DFT results

With LDA, we obtain for ordered In0.5Ga0.5As0.5Sb0.5 in Pmm2, no. 25 a unit cell volume of 110.9 Å³ and a number of atoms in the cell of 4.

With r2SCAN, we obtain for Sn2GeSe2S in Cm, no. 8 (remark: doubtful: it relaxed to a cell whose proportions differ from the given one's by over 8%) a cell volume (24 atoms) of 628.7 Å³ and a volume per atom of 26.20 Å³.

With HSE06, we obtain for BaReO3N in P41, no. 76 a cell volume V (Z = 4) of 466.1 Å³.

Calculations on Pd5AgSe in P4/mmm, no. 123 with r2SCAN yield a unit cell volume (7 atoms) of 113.4 Å³ and a volume per atom of 16.20 Å³.

Calculations on La3LuO6 in Cm, no. 8 with MACE-MPA-0 (machine-learned potential) yield a volume of the conventional unit cell (20 atoms) of 316.4 Å³.

With r2SCAN, we obtain for PbCd4Se5 in Imm2, no. 44 a unit cell volume of 616.2 Å³, a number of atoms in the cell of 20 and a volume per atom of 30.81 Å³.

Calculations on LaAuCu2 in Cmcm, no. 63 with SevenNet-l3i5 (machine-learned potential) yield a unit-cell volume of 313.0 Å³ and a number of formula units Z of 4.

Calculations on cubic perovskite SrFeO3 in Pm-3m with PET-OMat-S (machine-learned potential) yield a volume of the conventional unit cell (5 atoms) of 59.46 Å³.

With PET-OMat-S (machine-learned potential), we obtain for Sc4TiNbIn6 in I4/mmm, no. 139 a unit cell volume (24 atoms) of 512.2 Å³ and a volume per atom of 21.34 Å³.

Calculations on LiMg2AlSe4 in I-4, no. 82 with HSEsol yield a unit cell volume (16 atoms) of 387.4 Å³.

With r2SCAN+rVV10, we obtain for TcCCl7 in P-1, no. 2 a volume of the unit cell of 423.7 Å³ and a number of formula units Z of 2.

Calculations on D022 VPd3 in I4/mmm, no. 139 with MACE-MPA-0 (machine-learned potential) yield a unit cell volume of 118.6 Å³, a number of atoms in the cell of 8 and a volume per atom of 14.82 Å³.

Calculations on Fe13Ti7O30 in P1, no. 1 with r2SCAN+U yield a unit-cell volume (50 atoms) of 524.0 Å³.

Calculations on KPdPSe4 in I4/mcm with r2SCAN+rVV10 yield a volume of the conventional unit cell (28 atoms) of 829.4 Å³.

With HSE06, we obtain for Ba2B3S6Br in R32, no. 155 a unit cell volume (hexagonal axes) of 2082 Å³ and a number of formula units Z of 6.

With LDA, we obtain for YMgPd6 in P4/mmm, no. 123 a unit cell volume (Z = 1) of 123.1 Å³.

With r2SCAN, we obtain for C14 GdRe2 a unit cell volume (12 atoms) of 225.1 Å³.

Calculations on antiperovskite Sc3AlC in Pm-3m with r2SCAN yield a unit-cell volume of 91.27 Å³ and a number of atoms in the cell of 5.

With r2SCAN, we obtain for high-temperature BaGeO3 a volume of the unit cell (20 atoms) of 341.4 Å³.

Calculations on CuZr3N4 in I4/mmm, no. 139 with HSE06 yield a cell volume (16 atoms) of 186.2 Å³.

Calculations on TiPtO4 in I41md with SevenNet-0 (machine-learned potential) yield a unit cell volume of 268.2 Å³ and a number of atoms in the cell of 24.

Calculations on clathrate-I Ba4Au3Ge20 with r2SCAN yield a conventional cell volume of 1273 Å³ and a number of formula units Z of 2.

With MACE-MPA-0 (machine-learned potential), we obtain for Ti4Pd2Si3Ge in Amm2, no. 38 a unit cell volume of 302.2 Å³ and a number of formula units Z of 2.

With r2SCAN, we obtain for KCN in I4mm a volume of the conventional unit cell of 133.4 Å³ and a number of atoms in the cell of 6.

With r2SCAN, we obtain for orthorhombic WP a unit cell volume (8 atoms) of 116.3 Å³.

Calculations on SnGeSi2O8 in C2 with SevenNet-0 (machine-learned potential) yield a unit cell volume (24 atoms) of 391.5 Å³ and a volume per atom of 16.31 Å³.

Calculations on NaBiSn2O6 in R3, no. 146 with HSE03+SOC yield a unit cell volume (hexagonal axes, Z = 3) of 388.4 Å³.

Calculations on Ag2AlGaTe4 in P21, no. 4 with PET-OMat-S (machine-learned potential) yield a cell volume of 496.6 Å³ and a number of formula units Z of 2.

Calculations on Rb2SrO2 in R-3m, no. 166 with HSE06 yield a unit-cell volume (hexagonal axes, 15 atoms) of 400.2 Å³ and a volume per atom of 26.68 Å³.

With r2SCAN, we obtain for Pt2GeSb in Pmmn, no. 59 a cell volume of 152.2 Å³, a number of formula units Z of 2 and a volume per atom of 19.02 Å³.

Calculations on SbFeO2F2 in C2/c, no. 15 with SevenNet-0 (machine-learned potential) yield a unit cell volume of 331.7 Å³, a number of atoms in the cell of 24 and a volume per atom of 13.82 Å³.

With SCAN, we obtain for Bi2Hg3S2Cl8 in C2/m, no. 12 a cell volume V (30 atoms) of 810.0 Å³.